Simulation summary

r2SCAN predicts that ZrRuRhPt in Pmmm has a principal component of the electric field gradient at the zirconium site of -0.80 ×10²¹ V/m², an asymmetry parameter η of the Zr EFG tensor of 0.96, an abs(CQ) for Zr of 3.43 MHz and a frequency of the uppermost Zr NQR line of 0.913 MHz.